Calculated properties

| Formula | Space group | System | Theory | Formation energy with Fermi level in mid gap [eV] |
|---|---|---|---|---|
| ordered Hf₀.₇₅Zr₀.₂₅O₂ | #2 | O self-interstitial (Oᵢ), in the growth that favours it most | r²SCAN with HSE06 band edges | 1.93 |